Simulation summary

MgInBi (#216)
functional: r2SCAN+rVV10
interband ε2 (0.5 eV): 98
interband ε2 (0.75 eV): 268
interband ε2 (1 eV): 128
interband ε2 (1.25 eV): 46
interband ε2 (1.5 eV): 35
interband ε2 (2 eV): 17

Tl₂SiS₃ (#2), H interstitial
functional: hybrid DFT (HSE06)
transition level above valence band (+1/-1): 1.50 eV
transition level below conduction band (+1/-1): 1.14 eV

GeH₂Cl₂ (#12)
functional: hybrid DFT (HSE06)
computed band gap: 3.60 eV

Ca₃Mg₂Au₃ (#193)
functional: DFT (r2SCAN)
reflectance (450 nm): 68 %
reflectance (550 nm): 68 %
reflectance (633 nm): 68 %
reflectance (650 nm): 68 %

Bi₂CdCoO₆ (#1)
functional: r2SCAN+U
sizes of spin moments (with spin-orbit coupling, Co): 2.61 μB

NdNi2Ge2 (I4/mmm)
functional: DFT (r2SCAN)
remark: 4f moments left out
magnetic moment: 0.00 μB per atom

hafnium orthosilicate (#141), complex of Si-site P and a vacant Si site
functional: hybrid DFT (HSE06)
remark: P_Si–v_Si(-3) may not be converged; P_Si–v_Si can rearrange into a lower defect
metastable transition level above valence band (-2/-3): 2.79 eV
metastable transition level below conduction band (-2/-3): 4.45 eV

ZnInAlTeSe₃ (#1)
functional: r2SCAN+rVV10
elastic constant (C45): -0.5 GPa
elastic constant (C46): 0.4 GPa
elastic constant (C56): 1.3 GPa